Simulation summary

formula, system, method, largest principal value of the lattice thermal conductivity tensor at 300 K from r²SCAN with van der Waals interactions [W m-1 K-1], "lattice thermal conductivity along the least conductive direction at 300 K (BTE, r2SCAN) [W m-1 K-1]", ratio of the largest to the smallest principal lattice thermal conductivity at 300 K in r2SCAN with van der Waals interactions, mean κ_lat at 300 K with no phonon–isotope scattering (r2SCAN phonon BTE) [W m-1 K-1], r2SCAN+vdW average phonon linewidth-to-frequency ratio at 300 K [%], coherence fraction κC/(κP + κC) at 300 K from r2SCAN BTE calculations [%]
beta-zirconium nitride iodide, temperature: 300, r2SCAN+rVV10, 16.1, 1.87, 8.6, 11.42, 1.3, 1